DFT results

r2SCAN+U run on CoFeSbO6 (P-31c) finished: paramagnetic Curie–Weiss temperature = -31 K
r2SCAN+U run on lithium cobalt tin oxide Li4CoSnO6 (C2) finished: paramagnetic Curie–Weiss temperature = -3.6 K
r2SCAN+U+rVV10 run on rubidium zinc titanium chloride RbZnTiCl6 (C2) finished: paramagnetic Curie–Weiss temperature = -1.0 K
r2SCAN+U run on BiMnInO6 (P-31c) finished: paramagnetic Curie–Weiss temperature = -47 K
r2SCAN+U run on calcium scandium tungsten oxide Ca2ScWO6 (P21/c) finished: paramagnetic Curie–Weiss temperature = 13 K
r2SCAN+U run on CaFeGaO4 (Cmcm) finished: paramagnetic Curie–Weiss temperature = -38 K
r2SCAN run on calcium iron iridium phosphide CaFeIrP2 (I-4m2) (remark: The state that began with all its spins parallel has lost its moments, and lies 33 meV per spin above this order in r2SCAN, which is far less than parallel spins do in the model. So its spins don't follow the model, and none of these values can be relied on) finished: paramagnetic Curie–Weiss temperature = -486 K
r2SCAN+U run on CaMn(SeO4)2 (I-4m2) finished: paramagnetic Curie–Weiss temperature = -16 K
r2SCAN+rVV10 run on KOsCl2F6 (Pmmn) finished: paramagnetic Curie–Weiss temperature = -3.0 K
r2SCAN+U run on Mn4CrF10 (R-3m) finished: paramagnetic Curie–Weiss temperature = -28 K
r2SCAN run on V2Rh3Pt4 intermetallic (C2/m) finished: paramagnetic Curie–Weiss temperature = 67 K
r2SCAN+U run on CaFeV(P2O7)2 (P1) finished: paramagnetic Curie–Weiss temperature = -15 K
r2SCAN run on strontium copper oxide SrCu3O4 (Pm-3n) finished: paramagnetic Curie–Weiss temperature = -252 K